Computed values

We ran r2SCAN on CsAcSiO₄ (Pnma) and found that its total magnetic moment per formula unit is 0.00 μB.